DFT results

Pd2Ag2Al (space group I4/mmm) / HSE06 / lowest optical phonon at the zone centre (negative if imaginary): 79.26 cm⁻¹
Zn2Sn2As3P (space group C2), electrons / HSE06+SOC / highest power factor over relaxation time (300 K): 8.8 ×10¹⁰ W/(m K² s) / highest power factor over relaxation time (600 K): 30 ×10¹⁰ W/(m K² s) / highest power factor over relaxation time (900 K): 61 ×10¹⁰ W/(m K² s)
ScCoSn (space group P4/nmm) / r2SCAN / density: 6.40 g/cm³ / cohesive energy: 4.46 eV/atom / states at Fermi level: 0.515 per eV per atom
(010) C5H10N7NaO2 surface (space group P-1), top layer H, then O / r²SCAN+rVV10 / outer atoms move out from slab middle (H): -0.27 Å
Ba2AgScO4 (space group P4/mmm), positive charge carriers (holes) / r²SCAN+SOC / Seebeck coefficient at 900 K (doping 1e+18 per cm³): 813 μV/K / Seebeck coefficient at 900 K (doping 1e+19 per cm³): 615 μV/K / Seebeck coefficient at 900 K (doping 1e+20 per cm³): 419 μV/K / Seebeck coefficient at 900 K (doping 1e+21 per cm³): 237 μV/K
Mg2Cu4Al3 (space group Cmce) / r2SCAN / plasma frequency: 5.55 eV / rms Fermi velocity: 7.37 ×10⁵ m/s / resistivity times mean free path: 12.7 ×10⁻¹⁶ Ω m² / lowest plasma frequency: 4.94 eV / highest plasma frequency: 6.36 eV / resistivity times mean free path along best axis: 10.2 ×10⁻¹⁶ Ω m²
La2Cu2In (space group Cmmm) / r2SCAN / energy of formation: -0.4 eV per atom
Bi2Ti4O11 (space group C2/c), at 300 K / r2SCAN / lattice thermal conductivity (a): 2.5 W/(m K) / lattice thermal conductivity (b): 3.1 W/(m K) / lattice thermal conductivity (c): 2.2 W/(m K)
ScNi4As2 (space group P42/mnm) / r2SCAN (remark: without LO-TO splitting) / top optical phonon: 300 cm⁻¹
NaAg2BiBr3Cl3 (space group P1) / r2SCAN / energy of formation: -1.1 eV per atom
Rb2Pt(CN)4 (space group Imma), holes / r²SCAN+SOC / Seebeck coefficient at 900 K (doping 1e+18 per cm³): 701 μV/K / Seebeck coefficient at 900 K (doping 1e+19 per cm³): 502 μV/K / Seebeck coefficient at 900 K (doping 1e+20 per cm³): 302 μV/K / Seebeck coefficient at 900 K (doping 1e+21 per cm³): 88 μV/K
ZrOs (space group Pm-3m) / PBEsol+SOC / highest phonon energy: 37 meV